| Crystal | Space group | Theory | Result |
|---|---|---|---|
| AlGa5Sb4As2 | C2 | PBE | unit cell volume 667.0 Å³; number of atoms in the cell 24 |
| ZrNi5B2 | Immm | r²SCAN | unit cell volume (16 atoms) 166.9 Å³ |
| rock-salt SnTe | Fm-3m | SG4 | cell volume V (Z = 4) 243.8 Å³ |
| Cu3Ti-type SnCu3 | - | PBEsol | conventional cell volume 110.9 Å³; number of atoms in the cell 8 |
| AlInGa4P4Sb2 | P1 | HSE06 | unit cell volume (12 atoms) 285.9 Å³; volume per atom 23.82 Å³ |
| YAgTe2 | I-42d | LDA | unit cell volume 546.1 Å³; number of atoms in the cell 16 |
| GaV4Nb | Cmmm | r²SCAN | volume of the unit cell 175.7 Å³; number of formula units Z 2 |
| theta-Ga2Cu | P4/mmm | PBE | unit-cell volume 51.71 Å³; number of atoms in the cell 3 |